| Compound | Symmetry | System | experimental value | Theory | Remark | Result |
|---|---|---|---|---|---|---|
| scandium oxychloride (ScOCl) | Pmmn | - | - | G0W0+BSE | - | exciton binding energy (lowest direct state) 1.090 eV; lowest dipole-allowed exciton energy 6.609 eV; real part of the complex refractive index at 589 nm with excitonic effects 1.855 |
| h-BN | P63/mmc | +1% uniaxial strain along [11-20], other dimensions held | unstrained BN (3-coordinated, P63/mmc): refractive index = 1.952 (at 589 nm, mean over crystal directions); unstrained BN (hexagonal, P63/mmc): exciton binding energy = 130 meV | HSE06+BSE | - | exciton binding energy (lowest direct state) 0.793 eV; lowest dipole-allowed exciton energy 5.163 eV; real part of the complex refractive index at 589 nm with excitonic effects 2.192 |
| delafossite cuprous aluminate | R-3m | +1.5% (10-10) biaxial strain | - | HSE06+BSE | - | exciton binding energy (lowest direct state) 0.710 eV; lowest dipole-allowed exciton energy 3.577 eV; real part of the complex refractive index at 589 nm with excitonic effects 2.458 |
| RbZn2BO3Cl2 | R32 | 3 GPa | - | HSE06+BSE | - | exciton binding energy (lowest direct state) 0.977 eV; lowest dipole-allowed exciton energy 5.121 eV; real part of the complex refractive index at 589 nm with excitonic effects 1.710 |
| HgBi2F8 | C2/m | - | - | G0W0+BSE | - | exciton binding energy (lowest direct state) 1.766 eV; real part of the complex refractive index at 589 nm with excitonic effects 1.722 |
| Mg2PN3 | Cmc21 | -0.5% uniaxial strain along [001] | - | HSE06+BSE | - | exciton binding energy (lowest direct state) 0.582 eV; real part of the complex refractive index at 589 nm with excitonic effects 2.091 |
| YScO4 | Cm | - | - | HSE06+BSE | - | exciton binding energy (lowest direct state) 1.115 eV; lowest dipole-allowed exciton energy 4.363 eV; real part of the complex refractive index at 589 nm with excitonic effects 2.119 |
| cadmium diarsenide (CdAs2) | P41212 | (001) surface plane, slab thickness = 5.1 Å | - | HSE06+BSE | - | exciton binding energy (lowest direct state) 0.752 eV; lowest dipole-allowed exciton energy 1.336 eV |
| Mg2Nb2O7 | C2/m | - | - | HSE06+BSE | - | exciton binding energy (lowest direct state) 1.387 eV; lowest dipole-allowed exciton energy 3.734 eV; 589 nm reflectivity 11.04 %; index of refraction n for 589 nm light 1.995 |
| SbNS2F6 | C2/m | 4 GPa | - | HSE06+BSE | - | exciton binding energy (lowest direct state) 3.130 eV |
| Cs2ThI6 | Fm-3m | - | - | HSE06+BSE | doubtful | exciton binding energy (lowest direct state) 1.110 eV; lowest dipole-allowed exciton energy 3.110 eV; real part of the complex refractive index at 589 nm with excitonic effects 2.190 |
| K3ScH2F4 | C2/m | - | - | HSE06+BSE | - | exciton binding energy (lowest direct state) 2.592 eV; lowest dipole-allowed exciton energy 2.786 eV; real part of the complex refractive index at 589 nm with excitonic effects 1.678 |